DFT results

Be3SbF9 (R3)
functional: r2SCAN+rVV10
D_calc: 3.07 g/cc
formation energy with respect to competing phases: 126 meV atom⁻¹
E_coh: 4.81 eV atom⁻¹

tetragonal CsAuI3 perovskite (I4/mmm)
functional: r2SCAN+rVV10
D_calc: 5.83 g/cc
formation energy with respect to competing phases: -48 meV atom⁻¹
E_coh: 2.61 eV atom⁻¹

tetragonal spinel ZnMn2O4
functional: r2SCAN+U
D_calc: 5.24 g/cc
formation energy with respect to competing phases: -33 meV atom⁻¹
observed: density = 5.2 g/cm³ (hetaerolite)

rocksalt ZrC, (001) biaxial strain, ε = +0.75%
functional: GGA-PBEsol
D_calc: 6.658 g/cc
average nearest-neighbor distance: 2.327 Å
min. C–1NN distance: 2.327 Å
largest C–ligand distance in the first coordination shell: 2.352 Å
ε_zz (z normal to the (001) plane): -0.317 %
observed: unstrained ZrC (Fm-3m): density = 6730 kg/m³, or 6.73 g/cm³

SrLaTa2N5 (P4/mmm)
functional: GGA-PBEsol
D_calc: 8.56 g/cc
electronic DOS g(E_F): 0.13 per eV per atom

YZrAs4 (P21/m)
functional: r²SCAN
D_calc: 6.49 g/cc
formation energy with respect to competing phases: 73 meV atom⁻¹
E_coh: 4.56 eV atom⁻¹
electronic DOS g(E_F): 0.36 per eV per atom

LiTiRuSb (F-43m)
functional: r²SCAN
D_calc: 7.59 g/cc
E_coh: 4.40 eV atom⁻¹

SiP2O7 (P63/m)
functional: GGA-PBE
D_calc: 2.78 g/cc
E_coh: 5.61 eV atom⁻¹
observed: SiP2O7 (AIII, monoclinic, P21/c): density = 3.046 g/cm³ (single crystal, X-ray density, X-ray diffraction)

ZrCoZnAl4 (P4/mmm)
functional: r²SCAN
D_calc: 4.88 g/cc
formation energy with respect to competing phases: -5 meV atom⁻¹
E_coh: 4.24 eV atom⁻¹
electronic DOS g(E_F): 0.30 per eV per atom

CaZr2TiN4 (Cmmm)
functional: r²SCAN
D_calc: 5.76 g/cc
E_coh: 6.48 eV atom⁻¹
electronic DOS g(E_F): 0.256 per eV per atom

Lu2Mn3RuSi4 (C2/m)
functional: r²SCAN
D_calc: 7.57 g/cc
formation energy with respect to competing phases: 8 meV atom⁻¹
E_coh: 5.01 eV atom⁻¹
electronic DOS g(E_F): 0.38 per eV per atom

Cs5(N3)Cl4 (P4/mmm)
functional: r2SCAN+rVV10
D_calc: 3.89 g/cc
formation energy with respect to competing phases: 8 meV atom⁻¹
E_coh: 3.60 eV atom⁻¹

ScRh2Zn5 (R-3m)
functional: r²SCAN
D_calc: 8.21 g/cc
E_coh: 3.15 eV atom⁻¹
electronic DOS g(E_F): 0.46 per eV per atom

GeSiC2 (I-42d)
functional: r²SCAN
D_calc: 4.67 g/cc
formation energy with respect to competing phases: 183 meV atom⁻¹
E_coh: 5.91 eV atom⁻¹

Lu3RuH8 (Pm-3m)
functional: GGA-PBE
D_calc: 9.28 g/cc
formation energy with respect to competing phases: 154 meV atom⁻¹
E_coh: 3.51 eV atom⁻¹
electronic DOS g(E_F): 0.39 per eV per atom

ReO2 (P4/mmm)
functional: r²SCAN
D_calc: 11.08 g/cc
formation energy with respect to competing phases: 551 meV atom⁻¹
electronic DOS g(E_F): 0.71 per eV per atom
observed: ReO2 (orthorhombic, Pbcn): density = 11.4 g/cm³ (high-temperature form)